Computed values

PBEsol+DMFT predicts that ZrTiIr6 [Fm-3m] (+0.8% uniaxial strain along [001]) has a highest long-lived on-site d-electron moment in the paramagnetic (PM) phase of 0.011 μB, a max. instantaneous d moment of 1.562 μB and a mass enhancement m*/m of 1.010.
r2SCAN+rVV10 gives K6SnBr8 [R-3] a r.m.s. amplitude of thermal vibration of K along the c-axis at T = 298 K of 0.167 angstrom, a u$_{rms}$,⊥c(K, 298 K) of 0.177 angstrom, a r.m.s. amplitude of thermal vibration of Sn along the c-axis at T = 298 K of 0.146 angstrom, a u$_{rms}$,⊥c(Sn, 298 K) of 0.145 angstrom, a r.m.s. amplitude of thermal vibration of Br along the c-axis at T = 298 K of 0.176 angstrom and a u$_{rms}$,⊥c(Br, 298 K) of 0.168 angstrom.
HSEsol predicts that WN2 [P6422] has a theoretical E$_{gap}$ of 1.6 eV.
r2SCAN+rVV10 predicts that Cs$_6$Au$_2$I$_3$Br [No. 12] has a V$_{zz}$(Br) of -0.79 ×10²¹ V/m², a η of the EFG at Br of 0.01, a magnitude of the Br quadrupole coupling constant of 5.89 MHz and a max. NQR freq. (Br) of 2.94 MHz.
rVV10 gives Zr$_3$SSe$_3$Te$_2$ [No. 156] a C33 of 41.81 GPa, a C44 of 10.85 GPa and a ν$_H$ of 0.252.
r2SCAN with HSE06 band edges gives Zn$_{i}$ in α-alumina (defect formation energy minimized over growth conditions) (remark: further charges may be stable) a ΔE$_f$(q = +2) with the Fermi energy at the VBM of -2.67 eV, a ΔE$_f$(q = +1) with the Fermi energy at the VBM of 4.12 eV, a ΔE$_f$(q = 0) with the Fermi energy at the VBM of 10.69 eV, a ΔE$_f$(q = -1) with the Fermi energy at the VBM of 18.45 eV, a ΔE$_f$(q = -2) with the Fermi energy at the VBM of 26.04 eV and a ΔE$_f$(q = -4) with the Fermi energy at the VBM of 43.09 eV.
r2SCAN+U gives LiCaNiF$_6$ [No. 163] an energy above the convex hull of 23 meV atom⁻¹ and a volumetric mass density of 3.36 g/cc.
HSE06 gives In$_2$MnZnF$_6$ [No. 225] (+2% (110) biaxial strain, out-of-plane dimension fixed) (remark: without LO-TO splitting) a highest optical phonon frequency at Γ of 434 cm-1.
r2SCAN predicts that CaNi$_2$GeN [No. 63] has a formation energy of -0.5 eV atom⁻¹.
r2SCAN predicts that chalcopyrite zinc tin phosphide [No. 122] (T/K = 600) has a lattice thermal conductivity of 16 W/m-K, an isotopically pure lattice thermal conductivity of 17 W/m-K, a lattice thermal conductivity at a grain size of 100 nm of 6.9 W/m-K, a lattice thermal diffusivity α$_L$ of 9.3 mm²/s, an isochoric volumetric heat capacity of 1.78 MJ/(m³ K) and a heat-capacity-weighted mean anharmonic linewidth relative to frequency (%) of 0.99.
r2SCAN predicts that K2LiAlP2 [Ibam] has a bulk modulus B$_0$ of 31 GPa.
HSE06, on the structure from r2SCAN+U predicts that Na$_4$CaFe$_3$(PO$_4$)$_4$ [No. 10] has an electronic contribution to the dielectric constant of 2.77.
r2SCAN gives RhV2Se4 [C2/m] a maximum spin moment within an atomic sphere of 1.82 μB.
r2SCAN gives Sc$_4$PS$_4$ [No. 87] a V$_{zz}$(Sc) of 1.48 ×10²¹ V/m², a η of the EFG at Sc of 0.47, a magnitude of the Sc quadrupole coupling constant of 7.88 MHz, a max. NQR freq. (Sc) of 1.65 MHz, a V$_{zz}$(P) of 3.31 ×10²¹ V/m² and a η of the EFG at P of 0.00.
r2SCAN gives SrYPt$_2$Ga$_2$ [No. 164] a V/N of 22 A^3/atom.
LDA predicts that TaW$_4$ [No. 166] (remark: doubtful: it includes the strain energy of another functional's geometry) has a formation energy of -0.1 eV atom⁻¹.
PBEsol predicts that CoGaGe [No. 62] has a V/N of 14 A^3/atom.
HSE06+SOC gives mobile holes (h⁺) in rubidium tetrafluoroaurate [No. 140] (remark: The holes are so heavy that they may hop rather than move in bands, which the calculation assumes) a peak thermoelectric power factor per relaxation time at 300 K of 11 ×10¹⁰ W/(m K² s), a peak thermoelectric power factor per relaxation time at 600 K of 8.3 ×10¹⁰ W/(m K² s) and a peak thermoelectric power factor per relaxation time at 900 K of 6.1 ×10¹⁰ W/(m K² s).
PBE0 predicts that rubidium perrhenate [No. 216] has a net magnetization of 0.0 Bohr magnetons per atom.
r2SCAN+rVV10 predicts that Zr$_2$CBi$_2$ [No. 166] has a ħω_p of 5.32 eV, an rms Fermi velocity ⟨v_F²⟩^(1/2) of 8.65 ×10⁵ m/s, an interconnect figure of merit ρλ of 15.9 ×10⁻¹⁶ Ω m², a minimum unscreened plasma frequency of 1.48 eV, a max. plasma freq. of 6.43 eV and a ρ × λ (best axis) of 11.1 ×10⁻¹⁶ Ω m².
r2SCAN gives the Dy(3d) photoemission peak of A-type dysprosium oxide (reference: dysprosium, in space group 194) a core-level binding energy shift of -0.65 eV, an initial-state CLS of -3.20 eV and a BE shift due to core-hole screening of 2.54 eV.
r2SCAN gives BaNiRuP2 [I-4m2] (remark: metallic, and in good metals electrons carry most of the heat) a Pugh ratio (K/G) of 1.93, a v$_l$ of 4.83 km/s, a transverse speed of sound of 2.67 km/s, a Debye-averaged speed of sound of 2.98 km/s, a characteristic Debye temperature Θ of 332 K and a lower limit of lattice thermal conductivity of 0.79 W/m-K.
r2SCAN predicts that CuMg$_{30}$ZnO$_{32}$ [No. 123] has a basal-plane hole effective mass of 26 m₀.
r2SCAN+rVV10 gives NaTl$_2$InCl$_4$ [No. 10] a hole mass 18° off the bc-plane normal of 0.34 m₀, a hole effective mass at 18° from the c axis of 0.42 m₀ and an effective mass of holes in the b direction of 0.46 m₀.